Computed values

La5YCu6 [Immm]
functional: r2SCAN
E_above_hull: 50 meV/atom
cohesive energy of the solid: 4.05 eV/atom
N(E_F): 0.70 per eV per atom
unenhanced Sommerfeld coefficient γ: 19.8 mJ/(mol K²)
ρ_calc: 6.82 g cm⁻³

Ti8CuSn2 [C2/m]
functional: r2SCAN
E_above_hull: 55 meV/atom
cohesive energy of the solid: 4.58 eV/atom
N(E_F): 0.63 per eV per atom
unenhanced Sommerfeld coefficient γ: 16.3 mJ/(mol K²)
ρ_calc: 5.92 g cm⁻³
formation enthalpy with spin-orbit coupling: -0.227 eV/atom

Ge2Mn2Pr [I4/mmm]
functional: r2SCAN
E_above_hull: 0.0 meV/atom
N(E_F): 0.45 per eV per atom
unenhanced Sommerfeld coefficient γ: 5.25 mJ/(mol K²)
ρ_calc: 6.83 g cm⁻³
M_tot (excl. 4f): 0.00 μB per formula unit

O4SeTe [Cc]
functional: r2SCAN
phonon contribution to the entropy (T = 50 K): 18.0 J/(mol K)
phonon contribution to the entropy (T = 100 K): 48.0 J/(mol K)
phonon contribution to the entropy (T = 200 K): 102.0 J/(mol K)
phonon contribution to the entropy (T = 298 K): 144.6 J/(mol K)
phonon contribution to the entropy (T = 600 K): 234.6 J/(mol K)
phonon contribution to the entropy (T = 1000 K): 307.8 J/(mol K)

FeSn4(101) surface [P4/mcc], 4.2 Å thick film
functional: PBEsol+DMFT
electronic heat capacity coefficient: 42.955 mJ/(mol K²)

V4N3 [I4/mmm], on the lattice of Nb4N3
functional: PBEsol+DMFT
electronic heat capacity coefficient: 39.130 mJ/(mol K²)

MoNbTa2 [P4/mmm]
functional: r2SCAN
E_above_hull: 43 meV/atom
cohesive energy of the solid: 7.07 eV/atom
N(E_F): 1.12 per eV per atom
unenhanced Sommerfeld coefficient γ: 10.52 mJ/(mol K²)
ρ_calc: 13.22 g cm⁻³
formation enthalpy with spin-orbit coupling: -0.080 eV/atom

CoHf2Ni [P2_1/m]
functional: PBEsol+DMFT
electronic heat capacity coefficient: 7.508 mJ/(mol K²)

Fe2GePY(100) surface [I4mm], 3.9 Å thick film
functional: PBEsol+DMFT
electronic heat capacity coefficient: 49.350 mJ/(mol K²)

CaNTl [P4/nmm]
functional: r2SCAN
lowest zone-centre optic mode frequency (negative when imaginary): 76.88 cm⁻¹
average linear thermal expansion coefficient at room temperature: 15.96 ppm/°C
Gruneisen gamma at room temperature: 1.596
constant-pressure heat capacity at room temperature: 69.09 J/(mol K)
standard entropy at 298.15 K: 97.71 J/(mol K)

O3SrZn2 [Immm]
functional: first-order quasi-harmonic phonons in HSE06 (with r2SCAN's k-mesh correction)
α_L (directional avg., 300 K, HSE06): 14.9 ppm/°C
average Grüneisen parameter at room temperature (HSE06): 1.96
(∂P/∂T)_V at room temperature (HSE06): 5.56 MPa/K
B_Reuss at room temperature from HSE06: 120.2 GPa
constant-pressure heat capacity C_p at room temperature (HSE06): 131.4 J/(mol K)
HSE06 volume at room temperature including vibrational effects: 12.58 Å³/atom

AsSe2 [C2]
functional: r2SCAN+rVV10
phonon contribution to the entropy (T = 50 K): 21.6 J/(mol K)
phonon contribution to the entropy (T = 100 K): 50.4 J/(mol K)
phonon contribution to the entropy (T = 200 K): 92.7 J/(mol K)
phonon contribution to the entropy (T = 298 K): 120.3 J/(mol K)
phonon contribution to the entropy (T = 600 K): 171.3 J/(mol K)
phonon contribution to the entropy (T = 1000 K): 209.4 J/(mol K)

amorphous Ge31As28Se41
functional: r2SCAN+rVV10
remark: a learned potential made the glass
vibrational contribution to the entropy at room temperature: 4.65 k_B per atom
zero-point energy: 28.4 meV/atom

ScHfRuIn [P4mm]
functional: PBEsol+DMFT
electronic heat capacity coefficient: 3.012 mJ/(mol K²)

BaGe2Rh3 [Imma]
functional: r2SCAN, harmonic
r2SCAN first phonon gap ω_top/ω_bottom (no gap = 1): 1.03
zero-point energy E_ZP from r2SCAN phonons: 27.3 meV/atom
harmonic vibrational entropy at 298 K from r2SCAN: 218.4 J/(mol K)

Ni15Ru2Y2 [R-3m]
functional: r2SCAN
E_above_hull: 33 meV/atom
cohesive energy of the solid: 4.92 eV/atom
N(E_F): 0.97 per eV per atom
unenhanced Sommerfeld coefficient γ: 43.3 mJ/(mol K²)
ρ_calc: 8.74 g cm⁻³

TiAgAl6 [P4/mmm]
functional: PBEsol+DMFT
electronic heat capacity coefficient: 12.784 mJ/(mol K²)

Co2La2Mg3 [C2/m]
functional: r2SCAN
E_above_hull: 109 meV/atom
cohesive energy of the solid: 3.21 eV/atom
N(E_F): 0.53 per eV per atom
unenhanced Sommerfeld coefficient γ: 8.75 mJ/(mol K²)
ρ_calc: 4.73 g cm⁻³

CsH4LiMg [R3m]
functional: PET-MAD, harmonic, on a structure that the potential relaxed and DFT didn't
first phononic band gap edge ratio from a machine-learned interatomic potential (upper/lower, 1 when there is no gap): 1.34
MLIP zero-point energy E_ZPE: 107.4 meV/atom
vibrational entropy at 298 K from a machine-learning potential: 114.1 J/(mol K)

NiO4V [Imma], biaxially strained by +2.4% in the (001) plane, cell otherwise fixed
functional: PBEsol+DMFT
electronic heat capacity coefficient: 26.652 mJ/(mol K²)

TeY [P4/nmm]
functional: r2SCAN+rVV10
E_above_hull: 24 meV/atom
cohesive energy of the solid: 4.98 eV/atom
N(E_F): 0.48 per eV per atom
unenhanced Sommerfeld coefficient γ: 2.28 mJ/(mol K²)
ρ_calc: 6.24 g cm⁻³
formation enthalpy with spin-orbit coupling: -1.545 eV/atom

Ni10P3Sn5 [P-1]
functional: r2SCAN
E_above_hull: 0.0 meV/atom
cohesive energy of the solid: 4.43 eV/atom
N(E_F): 0.39 per eV per atom
unenhanced Sommerfeld coefficient γ: 16.6 mJ/(mol K²)
ρ_calc: 8.22 g cm⁻³
formation enthalpy with spin-orbit coupling: -0.369 eV/atom

La2YbH8 [Immm]
functional: r2SCAN
E_above_hull: 0.0 meV/atom
cohesive energy of the solid: 3.29 eV/atom
N(E_F): 0.35 per eV per atom
unenhanced Sommerfeld coefficient γ: 9.0 mJ/(mol K²)
ρ_calc: 6.11 g cm⁻³
formation enthalpy with spin-orbit coupling: -0.696 eV/atom

Ca3AlN3 [P21/c]
functional: r2SCAN
isochoric heat capacity C_V at T = 50 K: 16.8 J/(mol K)
isochoric heat capacity C_V at T = 100 K: 55.3 J/(mol K)
isochoric heat capacity C_V at T = 200 K: 110.6 J/(mol K)
isochoric heat capacity C_V at T = 298 K: 137.2 J/(mol K)
isochoric heat capacity C_V at T = 600 K: 163.1 J/(mol K)
isochoric heat capacity C_V at T = 1000 K: 170.1 J/(mol K)